DFT results

DFT-r2SCAN predicts that hexagonal Ca3AgAl3Ge2 (P-62m) has a convex hull distance ΔE_hull of 0.0 meV atom⁻¹, an atomisation energy per atom of 3.62 eV atom⁻¹, a total DOS at the Fermi energy of 0.16 per eV per atom, a band-structure Sommerfeld coefficient γ_band of 3.51 mJ/(mol K²) and a density of 4.00 g/cm³.
r²SCAN, quasi-harmonic to first order, at constant pressure, with the electrons' part, if any predicts that BaLaCuO2(BO3) (P4bm) has a heat capacity at constant pressure at 300 K (r2SCAN) of 174.6 J/(mol K).
r²SCAN+rVV10 gives patronite VS4 a Cv(50 K) of 21.0 J/(mol K), a Cv(100 K) of 52.5 J/(mol K), a Cv(200 K) of 90.5 J/(mol K), a Cv(298 K) of 106.0 J/(mol K), a Cv(600 K) of 119.5 J/(mol K) and a Cv(1000 K) of 122.5 J/(mol K).
DFT-r2SCAN gives monoclinic Mo4Rh3Pt2 (C2/m) a convex hull distance ΔE_hull of 61 meV atom⁻¹, an atomisation energy per atom of 5.81 eV atom⁻¹, a total DOS at the Fermi energy of 0.70 per eV per atom, a band-structure Sommerfeld coefficient γ_band of 14.94 mJ/(mol K²), a density of 13.56 g/cm³ and a formation energy per atom including spin-orbit coupling of -0.230 eV atom⁻¹.
DFT-r2SCAN predicts that orthorhombic Ta2CoRh5 (Pbam) has a convex hull distance ΔE_hull of 4 meV atom⁻¹, an atomisation energy per atom of 6.54 eV atom⁻¹, a total DOS at the Fermi energy of 0.49 per eV per atom, a band-structure Sommerfeld coefficient γ_band of 9.20 mJ/(mol K²), a density of 13.72 g/cm³ and a formation energy per atom including spin-orbit coupling of -0.559 eV atom⁻¹.
r²SCAN+rVV10, harmonic, at constant volume predicts that TlAg2GaSe4 (I-4) has a r2SCAN harmonic phonon heat capacity at 298 K of 192.0 J/(mol K).
PBEsol+DMFT predicts that cubic CuPdP (F-43m) has a Sommerfeld constant of 3.573 mJ/(mol K²).
r²SCAN+rVV10 gives amorphous Zr47Ti31Hf11Y11 oxide (remark: a learned potential made the glass) a phonon contribution to the entropy at 300 K of 2.24 k_B per atom and a zero point energy EZP of 69.8 meV atom⁻¹.
r²SCAN+U+rVV10 predicts that double perovskite Cs2NaFeCl6 (Fm-3m) has a Cv(50 K) of 103 J/(mol K), a Cv(100 K) of 179 J/(mol K), a Cv(200 K) of 226 J/(mol K), a Cv(298 K) of 238 J/(mol K), a Cv(600 K) of 247 J/(mol K) and a Cv(1000 K) of 248 J/(mol K).
DFT-r2SCAN predicts that cubic Hg3OCl4 (P213) has a Cv(50 K) of 99.2 J/(mol K), a Cv(100 K) of 142.4 J/(mol K), a Cv(200 K) of 172.8 J/(mol K), a Cv(298 K) of 184.8 J/(mol K), a Cv(600 K) of 195.2 J/(mol K) and a Cv(1000 K) of 197.6 J/(mol K).
DFT-r2SCAN predicts that orthorhombic Cd2URuO8 (Cmmm) has a convex hull distance ΔE_hull of 93 meV atom⁻¹, an atomisation energy per atom of 4.84 eV atom⁻¹, a total DOS at the Fermi energy of 0.20 per eV per atom, a band-structure Sommerfeld coefficient γ_band of 5.5 mJ/(mol K²), a density of 7.20 g/cm³ and a formation energy per atom including spin-orbit coupling of -1.814 eV atom⁻¹.
r²SCAN, harmonic, at constant volume gives tetragonal Ca3Ga2N4 (I41/acd) a r2SCAN harmonic phonon heat capacity at 298 K of 179.1 J/(mol K).
DFT-r2SCAN gives Ti4NiInN2 (P-6m2) a convex hull distance ΔE_hull of 98 meV atom⁻¹, an atomisation energy per atom of 5.54 eV atom⁻¹, a total DOS at the Fermi energy of 0.62 per eV per atom, a band-structure Sommerfeld coefficient γ_band of 11.60 mJ/(mol K²) and a density of 6.26 g/cm³.
PBEsol+DMFT gives tetragonal Mg2Zr2Mn (I4/mmm) (-2% uniaxial strain along [110]) a Sommerfeld constant of 9.785 mJ/(mol K²).
r²SCAN, harmonic gives hexagonal Na3BaGe3 (P63/m) a ratio of the frequencies just above and just below the lowest phonon gap in r2SCAN (1 for a gapless spectrum) of 1.08, a DFT-r2SCAN zero point energy of 23.1 meV atom⁻¹ and a vibrational entropy S_vib at 298 K (r2SCAN) of 282.1 J/(mol K).
DFT-r2SCAN predicts that monoclinic Y3Pt4Al7 (C2/m) has a convex hull distance ΔE_hull of 23 meV atom⁻¹, an atomisation energy per atom of 5.39 eV atom⁻¹, a total DOS at the Fermi energy of 0.44 per eV per atom, a band-structure Sommerfeld coefficient γ_band of 14.4 mJ/(mol K²), a density of 8.04 g/cm³ and a formation energy per atom including spin-orbit coupling of -1.080 eV atom⁻¹.
DFT-r2SCAN gives monoclinic Hf2IrZn (P21/m) a convex hull distance ΔE_hull of 0.0 meV atom⁻¹, an atomisation energy per atom of 6.02 eV atom⁻¹, a total DOS at the Fermi energy of 0.43 per eV per atom, a band-structure Sommerfeld coefficient γ_band of 4.04 mJ/(mol K²), a density of 14.02 g/cm³ and a formation energy per atom including spin-orbit coupling of -0.700 eV atom⁻¹.
DFT-r2SCAN gives rhombohedral V2WRh9 (R-3m) a convex hull distance ΔE_hull of 2 meV atom⁻¹, an atomisation energy per atom of 5.90 eV atom⁻¹, a total DOS at the Fermi energy of 0.57 per eV per atom, a band-structure Sommerfeld coefficient γ_band of 16.2 mJ/(mol K²), a density of 12.28 g/cm³ and a formation energy per atom including spin-orbit coupling of -0.373 eV atom⁻¹.
DFT-r2SCAN predicts that CuAuSb (F-43m) has a convex hull distance ΔE_hull of 78 meV atom⁻¹, an atomisation energy per atom of 3.26 eV atom⁻¹, a total DOS at the Fermi energy of 0.36 per eV per atom, a band-structure Sommerfeld coefficient γ_band of 2.55 mJ/(mol K²), a density of 10.9 g/cm³ and a formation energy per atom including spin-orbit coupling of 0.031 eV atom⁻¹.
PBEsol+DMFT predicts that the (0 0 1) face of orthorhombic Ti2ZnO (Cmcm) (4.1 Å film) has a Sommerfeld constant of 16.096 mJ/(mol K²).
r²SCAN+rVV10 predicts that amorphous Si61Ca39 oxide (remark: a learned potential made the glass) has a phonon contribution to the entropy at 300 K of 2.00 k_B per atom and a zero point energy EZP of 89.5 meV atom⁻¹.
PBEsol+DMFT gives tetragonal CoPt12Li3 (P4/mmm) a Sommerfeld constant of 55.30 mJ/(mol K²).
PBEsol+DMFT gives orthorhombic Ni3CN (Cmcm) a Sommerfeld constant of 6.690 mJ/(mol K²).
DFT-r2SCAN gives tetragonal ordered Sr0.5Ca0.5La7 (P4/mmm) a convex hull distance ΔE_hull of 22 meV atom⁻¹, an atomisation energy per atom of 3.66 eV atom⁻¹, a total DOS at the Fermi energy of 0.88 per eV per atom, a band-structure Sommerfeld coefficient γ_band of 16.56 mJ/(mol K²) and a density of 5.38 g/cm³.